Simulation summary

crystal, space group, theory, remark, result
Ti4ZrSe8, #166, r2SCAN+SOC, -, orbital moment of Zr for c-axis magnetisation -0.002 μ_B; m_L(Zr) with spins along the a direction 0.001 μ_B
amorphous SnO2-Ga2O3-ZnO (molar ratio 74:15.6:10.4), -, r2SCAN+rVV10, a learned potential made the glass, gravimetric density 6.224 g cm⁻³; Young's modulus of elasticity 129.171 GPa; mean coordination of the cations 5.466; bond length averaged over all bonds 2.025 Å; formation energy per atom (E_form) -1.792 eV atom⁻¹